First-principles data

At the DFT (PBEsol) level, rock-salt LaN (space group Fm-3m) shows a cell volume V (8 atoms) of 144.6 Å³. According to r2SCAN0, SrCa<sub>2</sub>F<sub>6</sub> (space group P-3m1) has a cell volume V (9 atoms) of 127.4 Å³.